BaGeSe2 (space group C2/c) was studied in r2SCAN+rVV10, where its electron effective mass at 6° from the a axis equals 0.35 m0, its electron effective mass m_e* along the b direction equals 0.36 m0 and its electron effective mass along a direction 6° from the reciprocal axis c* equals 3.8 m0.

RhKIO6 (space group P312, No. 149) was studied in DFT-r2SCAN, where its effective mass of conduction electrons within the a–b plane equals 4.3 m0.